DFT results

[r²SCAN] cubic Y₄MgIr (space group F4̄3m): magnetic moment per atom = 0.00 Bohr magnetons per atom
[r²SCAN] tetragonal CuGa₃Cr₈Se₁₆ (space group P4̄m2): site magnetic moment (max.) = 3.09 μ_B, saturation magnetisation μ_0M_s = 0.50 T, spin polarization ratio at the Fermi energy (absolute value) = 77 %, ferromagnetic stabilization energy relative to the lowest competing magnetic order = 32 meV per magnetic atom
[r2SCAN+rVV10] rhombohedral CuPt₃O₈ (space group R3̄m), calculated at 300 K: cubic anharmonicity of the forces at classical thermal amplitudes as a percentage of the harmonic term = 12, percentage contribution of four-phonon processes to the scattering of heat-carrying phonons = 4, 100 × κ_C/(κ_P + κ_C) = 1
[r2SCAN+rVV10] B₄₄C₅₆ glass (2.501 g/cm3) (remark: a learned potential made the glass): scalar pressure P = 1.6 GPa
[r2SCAN+rVV10] monoclinic VSCl(100) slab (space group C2/m): surface ionization energy = 5.80 eV
[r²SCAN] orthorhombic Mg₂TiSiN₄ (space group Pmn2₁), calculated at 300 K: intragrain lattice thermal conductivity along a for a grain size of 100 nm = 24 W m⁻¹ K⁻¹, phonon thermal conductivity in the b direction inside one 100 nm grain = 17 W m⁻¹ K⁻¹, intragrain lattice thermal conductivity along c for a grain size of 100 nm = 25 W m⁻¹ K⁻¹
[r2SCAN+rVV10] triclinic C₁₃H₉N₃O₆S₄ (space group P1̄): m*_DOS (electrons) = 12 m_0, effective DOS N_c (T = 300 K) = 1e+21 cm⁻³, splitting between the lowest and second-lowest conduction bands = 0.00 eV, effective mass of a hole (m*_h) = 6.3 m_0, density of states effective mass of holes = 4.3 m_0, N_V (300 K) = 2.2e+20 cm⁻³
[r2SCAN+U] orthorhombic Na₂AgMnCl₅ (space group Cmc2₁): Ag 4d electron count per atom (filled states) = 9.9, DOS-weighted average of E − E_VBM over occupied Ag 4d states = -1.68 eV, Mn 3d electron count per atom (filled states) = 5.2, DOS-weighted average of E − E_VBM over occupied Mn 3d states = -3.10 eV, Cl 3p electron count per atom (filled states) = 5.7, DOS-weighted average of E − E_VBM over occupied Cl 3p states = -2.58 eV